DFT results

SrEuZr2O6 in Cmmm; r2SCAN meta-GGA; calculated density: 6.19 g cm⁻³; energy above the lowest-energy combination of other phases: 29 meV atom⁻¹; cohesive energy per atom: 6.79 eV per atom; density of states at the Fermi energy: 0.06 per eV per atom